Simulation summary

Crystal; Space group; Theory; Result
rhombohedral CaBiO3; R3; r2SCAN+rVV10; "cell volume (hexagonal axes, 30 atoms) 440.4 Å³; volume per atom 14.68 Å³"
rhombohedral Sr2AuZn; R3m; OFR2; "cell volume (hexagonal axes) 404.7 Å³; number of formula units Z 3; volume per atom 33.73 Å³"
trigonal NaLi12Cu5Sn6; P3m1; DFT (r2SCAN); cell volume (24 atoms) 387.6 Å³
tetragonal Cd2TeS; P-4m2; Stillinger-Weber (force field); "cell volume 116.5 Å³; number of formula units Z 1; volume per atom 29.13 Å³"
tetragonal Mo2RhNi; P4/mmm; DFT (LDA); "cell volume (4 atoms) 53.04 Å³; volume per atom 13.26 Å³"
triclinic Ba6Al4(B6O13)(B6O14)(BO3)2; P-1; vdW-DF3-opt2; cell volume (114 atoms) 1423 Å³
Ba3Ag7In2; R-3m; PET-OMat-S (machine-learned potential); cell volume (hexagonal axes, 36 atoms) 969.5 Å³
orthorhombic V4NiGa; Cmmm; DFT (PBEsol); cell volume (12 atoms) 153.9 Å³
cubic Ru3Si; Fm-3m; DFT (PBEsol); "cell volume 211.8 Å³; number of atoms in the cell 16"
orthorhombic Ag2HgGeO4; Fmm2; DFT (r2SCAN); "cell volume 486.7 Å³; number of atoms in the cell 32"
trigonal Ga4TeSe2S; P3m1; PBE+D3; "cell volume 206.3 Å³; number of formula units Z 1"
cubic Ti2RuRh; Fm-3m; DFT (r2SCAN); cell volume (Z = 4) 232.6 Å³
B2 CaCd; Pm-3m; AM05; "cell volume 52.90 Å³; number of atoms in the cell 2; volume per atom 26.45 Å³"
orthorhombic CoGa2IO8; Cmmm; DFT (r2SCAN); "cell volume 244.3 Å³; number of formula units Z 2"
rhombohedral Zr2VCo3; R-3m; DFT (r2SCAN); "cell volume (hexagonal axes) 253.4 Å³; number of formula units Z 3"
Li3AgV2F12; P1; PBE+U; cell volume (18 atoms) 225.2 Å³